Simulation summary

At the r2SCAN level, CoRh5Ga6 (Immm) shows a magnetic moment of 0.00 μB/formula unit.
At the HSE06 level, RbTiF4 (P4/mmm) shows a magnetic moment per formula unit of 0.00 μB.
According to r2SCAN, AcGe3 (P6_3/mmc) has a total spin moment of 0.00 μB/formula unit.
According to HSE06, Ti4RuCoCu2 (P4mm) (remark: another spin order may be lower) has a total spin moment of 1.76 μB per formula unit.
According to rVV10, TiVSTe3 (P3m1) (remark: another spin order may be lower) has a net magnetic moment of 1.23 μB per formula unit.
According to r2SCAN, tetragonal lanthanum oxyfluoride has a magnetic moment per formula unit of 0.00 μB.
At the PBEsol level, BaZnSi (P-6m2) shows a total spin moment of 0.00 μB/formula unit.
According to r2SCAN, USbN (P4/nmm) (remark: the magnetic order is undecided) has a M_tot per f.u. of 0.00 μ_B.
At the PBEsol level, La2TiFeO6 (Fm-3m) (remark: another spin order may be lower) shows a net magnetic moment of 4.00 μB per formula unit.
At the r2SCAN level, PaZrTc2 (P2_1/m) shows a total spin moment per formula unit of 0.00 μB.
At the r2SCAN level, Mg5ZnN4 (Pmmn) shows a total magnetic moment of 0.00 μB per formula unit.
According to r2SCAN, V2FePtN (P4/mmm) has a magnetic moment of 0.85 μB/formula unit.